Simulation summary

Compound & Space group & Functional & Unit cell volume (Z = 2) [Å³] \\
\hline
V$_{10}$Co & C2/m & SevenNet-l3i5 (machine-learned potential) & 289.7 \\